{"formula": "SrGeN2", "sg": "P4/nmm, tetragonal", "xc": "MACE-MPA-0 (machine-learned potential)", "unit-cell volume [Å³]": 114.5, "number of atoms in the cell": 8, "volume per atom [Å³]": 14.32}
{"formula": "InAlSb2", "sg": "P3m1", "xc": "PBEsol", "unit-cell volume [Å³]": 127.4, "number of formula units Z": 1}
{"formula": "intermetallic TiAuZnIn", "sg": "F-43m, cubic", "xc": "PET-OMAD-S (machine-learned potential)", "unit-cell volume (16 atoms) [Å³]": 272.4}
{"formula": "intermetallic LiRhGa2", "sg": "Fm-3m, cubic", "xc": "LDA", "unit-cell volume (Z = 4) [Å³]": 209.0}
{"formula": "ordered Al0.5Ga0.5N", "sg": "P3m1, trigonal", "xc": "MACE-MPA-0 (machine-learned potential)", "unit-cell volume [Å³]": 44.81, "number of atoms in the cell": 4}
{"formula": "LaAg6F12 (lanthanum silver fluoride)", "sg": "R-3, rhombohedral", "xc": "r2SCAN", "unit-cell volume (hexagonal axes) [Å³]": 902.9, "number of atoms in the cell": 57}
{"formula": "intermetallic Ti3Fe", "sg": "Pm-3n, cubic", "xc": "HISS", "unit-cell volume (8 atoms) [Å³]": 116.4}
{"formula": "TaWSi4", "sg": "P-1", "xc": "PET-MAD-S 1.6 (machine-learned potential)", "unit-cell volume (6 atoms) [Å³]": 82.90}
{"formula": "Fe2Ir6Zn", "sg": "P42/mnm", "xc": "r2SCAN", "unit-cell volume [Å³]": 248.4, "number of formula units Z": 2, "volume per atom [Å³]": 13.80}
{"formula": "Sc5C", "sg": "R-3m", "xc": "SG4", "unit-cell volume (hexagonal axes, 18 atoms) [Å³]": 375.5}
{"formula": "SnHf2S3Se3", "sg": "P3m1, trigonal", "xc": "r²SCAN+D3(BJ)", "unit-cell volume (9 atoms) [Å³]": 215.5}
{"formula": "orthorhombic germanium disulfide", "sg": "Fdd2, orthorhombic", "xc": "HSE06", "remark": "it relaxed far from the starting structure", "unit-cell volume [Å³]": 2076, "number of formula units Z": 24}